Simulation summary

dithionitronium hexafluoroarsenate (#12) was studied in r2SCAN+rVV10, where its volume of the unit cell (Z = 2) equals 302.6 Å³.